Calculated properties

Ga6Se7 [P2_1/m] by r²SCAN+rVV10 -> volume 22.7 Å3/atom
As2CuGd2O2Zn [P-4m2] by DFT-r2SCAN -> Gd 5d electron count per atom (filled states) 1.4, centre of gravity of the occupied Gd 5d states with respect to the Fermi energy -4.18 eV, Gd 4f electron count per atom (filled states) 7.1, centre of gravity of the occupied Gd 4f states with respect to the Fermi energy -4.51 eV, Cu 3d electron count per atom (filled states) 9.7, centre of gravity of the occupied Cu 3d states with respect to the Fermi energy -2.80 eV